Calculated properties

Q: What does DFT-r2SCAN give for Au6Y2Zn (P-3m1)?
A: The electric field gradient Vzz at Y is -2.03 ×10²¹ V/m², the EFG asymmetry (Y) is 0.00, the electric field gradient Vzz at Zn is 0.08 ×10²¹ V/m² and the EFG asymmetry (Zn) is 0.00.

Q: What does r²SCAN+rVV10 give for Br2CaI2Na2 (C2/m)?
A: The electric field gradient Vzz at Na is -0.25 ×10²¹ V/m², the EFG asymmetry (Na) is 0.32, the abs(CQ) for Na is 0.637 MHz, the highest pure quadrupole resonance frequency of sodium is 0.324 MHz, the electric field gradient Vzz at Ca is -1.65 ×10²¹ V/m² and the EFG asymmetry (Ca) is 0.31.

Q: What does DFT-r2SCAN give for AmLi4Sb2 (R-3m)?
A: The electric field gradient Vzz at Sb is 2.65 ×10²¹ V/m², the EFG asymmetry (Sb) is 0.00, the abs(CQ) for Sb is 34.8 MHz and the highest pure quadrupole resonance frequency of antimony is 10.4 MHz.

Q: What does DFT-r2SCAN give for FeIrRu (Imm2)?
A: The electric field gradient Vzz at Fe is 1.86 ×10²¹ V/m², the electric field gradient Vzz at Ru is -0.91 ×10²¹ V/m², the abs(CQ) for Ru is 10.2 MHz and the highest pure quadrupole resonance frequency of ruthenium is 2.97 MHz.

Task: estimate the r²SCAN+rVV10 result for TlSe-type TlInS2 (I4/mcm).
Answer: electric field gradient Vzz at S -7.92 ×10²¹ V/m², EFG asymmetry (S) 0.65, abs(CQ) for S 13.3 MHz and highest pure quadrupole resonance frequency of sulfur 7.10 MHz

Q: What does DFT-r2SCAN give for O6PdSr2Ti (P21/c)?
A: The electric field gradient Vzz at Sr is -2.65 ×10²¹ V/m², the EFG asymmetry (Sr) is 0.40, the abs(CQ) for Sr is 19.5 MHz, the highest pure quadrupole resonance frequency of strontium is 3.21 MHz, the electric field gradient Vzz at Ti is 0.26 ×10²¹ V/m² and the EFG asymmetry (Ti) is 0.61.

Task: estimate the DFT-r2SCAN result for CaPt2Sn2 (P21/m).
Answer: electric field gradient Vzz at Ca 1.90 ×10²¹ V/m², EFG asymmetry (Ca) 0.98, abs(CQ) for Ca 1.88 MHz and highest pure quadrupole resonance frequency of calcium 0.361 MHz

Q: What does r²SCAN+rVV10 give for TlSe-type STl?
A: The electric field gradient Vzz at S is -11.3 ×10²¹ V/m², the EFG asymmetry (S) is 0.52, the abs(CQ) for S is 19.0 MHz and the highest pure quadrupole resonance frequency of sulfur is 9.91 MHz.

Q: What does DFT-r2SCAN give for As4HfPd4Zr2 (Pm)?
A: The electric field gradient Vzz at Hf is -7.96 ×10²¹ V/m², the EFG asymmetry (Hf) is 0.26, the abs(CQ) for Hf is 649 MHz and the highest pure quadrupole resonance frequency of hafnium is 138 MHz.

Q: What does DFT-r2SCAN give for AsHf2 (Pnma)?
A: The electric field gradient Vzz at As is 7.86 ×10²¹ V/m², the EFG asymmetry (As) is 0.22, the abs(CQ) for As is 59.1 MHz and the highest pure quadrupole resonance frequency of arsenic is 29.8 MHz.

Q: What does DFT-r2SCAN give for In4NiPtSr2 (Amm2)?
A: The electric field gradient Vzz at Ni is -2.08 ×10²¹ V/m², the abs(CQ) for Ni is 8.16 MHz and the highest pure quadrupole resonance frequency of nickel is 4.09 MHz.

Q: What does DFT-r2SCAN give for BaBr2F2Pb (P4mm)?
A: The electric field gradient Vzz at F is 3.14 ×10²¹ V/m² and the EFG asymmetry (F) is 0.58.

Task: estimate the DFT-r2SCAN result for NiP2SrTi (I-4m2).
Answer: electric field gradient Vzz at P 3.92 ×10²¹ V/m² and EFG asymmetry (P) 0.96

Task: estimate the DFT-r2SCAN result for As3EuNi5 (Cmcm).
Answer: electric field gradient Vzz at Eu 1.47 ×10²¹ V/m², EFG asymmetry (Eu) 0.66, abs(CQ) for Eu 32.1 MHz and highest pure quadrupole resonance frequency of europium 8.97 MHz

Task: estimate the DFT-r2SCAN result for Mg2SrZn4 (I4/mmm).
Answer: electric field gradient Vzz at Sr 0.25 ×10²¹ V/m², EFG asymmetry (Sr) 0.00, abs(CQ) for Sr 1.81 MHz, highest pure quadrupole resonance frequency of strontium 0.302 MHz, electric field gradient Vzz at Mg -0.12 ×10²¹ V/m² and EFG asymmetry (Mg) 0.00

Task: estimate the r²SCAN+rVV10 result for CdHg2SSe2 (Cmc21).
Answer: electric field gradient Vzz at Cd -1.99 ×10²¹ V/m², EFG asymmetry (Cd) 0.95, electric field gradient Vzz at Se -5.61 ×10²¹ V/m², EFG asymmetry (Se) 0.16, electric field gradient Vzz at S 2.30 ×10²¹ V/m² and EFG asymmetry (S) 0.94